Calculated properties

Within DFT (r2SCAN), orthorhombic Al4Pd2CaBa (Amm2, no. 38) is found to have a unit cell volume (16 atoms) of 361.7 Å³.
cubic Mn2V (Fd-3m, no. 227) was studied in MS2, where its unit cell volume equals 273.9 Å³, its number of formula units Z equals 8 and its volume per atom equals 11.41 Å³.
rhombohedral AuFeSr2O6 (R-3, no. 148) was studied in MACE-MPA-0 (machine-learned potential) (remark: not the ground state), where its unit cell volume (hexagonal axes) equals 389.8 Å³ and its number of formula units Z equals 3.
cubic Ta (Im-3m, no. 229) was studied in DFT-PBE, where its unit cell volume equals 36.59 Å³ and its number of atoms in the cell equals 2.
Os2ZrSi (Fm-3m) was studied in r2SCAN+rVV10, where its unit cell volume equals 239.2 Å³, its number of atoms in the cell equals 16 and its volume per atom equals 14.95 Å³.
Within DFT (LDA), trigonal AlAuTe2 (P-3m1, no. 164) is found to have a unit cell volume of 93.06 Å³ and a number of formula units Z of 1.
WNbO4 (Pmmm) was studied in DFT-PBE, where its unit cell volume (12 atoms) equals 139.7 Å³.
Within hybrid DFT (HSE06), BaRh2Cd (R-3m) is found to have a unit cell volume (hexagonal axes, 12 atoms) of 304.9 Å³.